First-principles data

* HfO7Si2Sn in C2, #5: hybrid DFT (HSE06) theoretical least direct gap 4.16 eV, theoretical band gap with spin-orbit coupling 4.13 eV, theoretical least direct gap with spin-orbit coupling 4.13 eV